Calculated properties

Within r2SCAN, V6PtAu (Pm-3) is found to have a maximum integrated spin magnetization within an atomic sphere of 0.88 μB.
MnPdZn2 (I4/mmm) was studied in r2SCAN, where its maximum integrated spin magnetization within an atomic sphere equals 4.00 μB.
Within r2SCAN+U, LiMgMoF6 (P-31c) is found to have a maximum integrated spin magnetization within an atomic sphere of 1.76 μB.
Na5NiO2S (P4/mmm) was studied in r2SCAN, where its maximum integrated spin magnetization within an atomic sphere equals 0.84 μB.
Within r2SCAN, Ti10CuSn7 (P-31m) is found to have a maximum integrated spin magnetization within an atomic sphere of 0.44 μB.
Within r2SCAN, MnCo4Ga3 (R-3m) is found to have a maximum integrated spin magnetization within an atomic sphere of 3.35 μB.
Within r2SCAN+U, InTiMoO6 (P4_2nm) is found to have a maximum integrated spin magnetization within an atomic sphere of 0.55 μB and an E(best non-AM order) − E(best AM order) of -0.6 meV per magnetic atom.
Ba3AgFe2O9 (P-3m1) was studied in r2SCAN+U, where its maximum integrated spin magnetization within an atomic sphere equals 3.39 μB.
Sr2YNi2AlO7 (Ima2) was studied in r2SCAN+U, where its maximum integrated spin magnetization within an atomic sphere equals 1.61 μB and its E(best non-AM order) − E(best AM order) equals -1.0 meV per magnetic atom.
Ti2CoPt2CuAl2 (P-4m2) was studied in r2SCAN, where its maximum integrated spin magnetization within an atomic sphere equals 1.71 μB.
Within r2SCAN+rVV10, CuC6O4N8H4 (P-1) is found to have a maximum integrated spin magnetization within an atomic sphere of 0.68 μB.
Y2MnCrO6 (P21/c) was studied in r2SCAN+U, where its maximum integrated spin magnetization within an atomic sphere equals 3.33 μB and its E(best non-AM order) − E(best AM order) equals -31 meV per magnetic atom.
V3Mo2Pd (P4/mmm) was studied in r2SCAN, where its maximum integrated spin magnetization within an atomic sphere equals 0.91 μB.
Within r2SCAN+U+rVV10, CrH2F2 (C2/m) is found to have a maximum integrated spin magnetization within an atomic sphere of 3.11 μB.